formula & space group & functional & result \\
\hline
B2 ScPd & - & PET-OMATPES (a learned potential that was trained on r²SCAN), at its own relaxed structure and not DFT's & volume of the unit cell (Z = 1) 35.96 Å³ \\
InGaNAs & P3m1 & PBE & unit-cell volume (Z = 1) 78.72 Å³ \\
CoNi5Ir & Cmcm & r²SCAN & cell volume 313.9 Å³; number of atoms in the cell 28; volume per atom 11.21 Å³ \\
AuSb & Fm$\bar{3}$m & PBEsol & volume of the unit cell (8 atoms) 180.8 Å³; volume per atom 22.60 Å³ \\
Zr$_{2}$Ru$_{5}$B$_{2}$P & P4/mbm & r²SCAN & unit cell volume 259.0 Å³; number of formula units Z 2 \\
CsCl-type AuMg & - & PET-MAD-S 1.6 (machine-learned potential) & volume of the conventional unit cell (Z = 1) 35.24 Å³ \\
Sr$_{2}$PdPtBi$_{2}$ & Pc & MACE-MPA-0 (machine-learned potential) & cell volume 351.4 Å³; number of formula units Z 2 \\
Na$_{2}$SeS & P6$_{3}$mc & SevenNet-0 (machine-learned potential) & conventional cell volume 195.6 Å³; number of formula units Z 2 \\
ZrCoGa2 & I4mm & r²SCAN & cell volume 1211 Å³; number of formula units Z 20 \\
KTl$_{2}$InF$_{6}$ & P2$_{1}$/c & r²SCAN & volume of the unit cell 374.6 Å³; number of atoms in the cell 20 \\
CdZnS$_{2}$ & P3m1 & PBEsol & volume of the conventional unit cell 175.4 Å³; number of formula units Z 2 \\
Ba2Ge2Bi & P21/m & r²SCAN & unit cell volume (20 atoms) 737.2 Å³; volume per atom 36.86 Å³ \\